DFT results

Cs2Fe4Se3S (space group Amm2) / DFT (PBEsol) (remark: without LO-TO splitting) / highest-frequency Γ mode without LO–TO splitting 392 1/cm
Rb2NpCl4F2 (space group C2/m) / r2SCAN+rVV10 / effective DOS N$_v$ (T = 300 K) 1.6e+21 cm^-3 / VB1–VB2 splitting in the spin channel of the VBM 0.00 eV / absolute VBM↑–VBM↓ separation 1.36 eV
Fe4Ga (space group I4/m), Fe migration by the vacancy mechanism, path: the easiest / r2SCAN on a learned potential's paths / activation energy for migration 0.39 eV
rhombohedral S3 Se1 Zn4 (space group R3m, no. 160), hole transport / r2SCAN + SOC / absolute Seebeck coefficient S(T = 900 K) at doping level N = 1e+18 cm⁻³ 610 uV/K / absolute Seebeck coefficient S(T = 900 K) at doping level N = 1e+19 cm⁻³ 413 uV/K / absolute Seebeck coefficient S(T = 900 K) at doping level N = 1e+20 cm⁻³ 227 uV/K / absolute Seebeck coefficient S(T = 900 K) at doping level N = 1e+21 cm⁻³ 91 uV/K
wurtsalt ZnZrN2 (space group P3m1), C on N's site, site 1c at 2/3 1/3 0.19 / r2SCAN with HSE06 band edges (remark: further charges may be stable) / E(-1/0) - E$_{VBM}$ 0.70 eV / E$_{CBM}$ - E(-1/0) 2.51 eV
monoclinic C$_2$H$_8$BiGeNS$_4$ (space group P2$_1$, no. 4) / r2SCAN shifted to the HSE06 gap + SOC / principal refractive index at 589 nm (axis nearly normal to the ab plane) 2.50 / index of refraction along b at a wavelength of 589 nm 2.65 / real part of the refractive index at 589 nm with the electric field 7° off the a axis 2.68
Sc3AsTe3 (space group P21/m), at 300 K / r2SCAN+rVV10 / κ$_L$ along a in a single 100 nm grain 1.9 W m-1 K-1 / phonon thermal conductivity in the b direction inside one 100 nm grain 4.3 W m-1 K-1 / lattice thermal conductivity along the c axis within a single 100 nm grain 1.9 W m-1 K-1
hexagonal Al2 Cu4 Hf1 Sr1 (space group P$\bar{6}$m2, no. 187) / r2SCAN meta-GGA / magnetization M 0.06 μB/atom